Simulation summary

Calculations on V3TiC4 in #65 with vdW-DF3-opt1 yield a volume of the unit cell (Z = 2) of 145.2 Å³ and a volume per atom of 9.072 Å³.

With r²SCAN+U, we obtain for Li3MnScTiO6 in #5 a volume of the unit cell (24 atoms) of 234.2 Å³.